First-principles data

formula  symmetry  functional  linear specific heat coefficient γ [mJ/(mol K²)]
Al4 Co5 Sn1  P4/mmm, no. 123  PBEsol+DMFT  14.15
C11b Ti2Pd  -  PBEsol+DMFT  5.136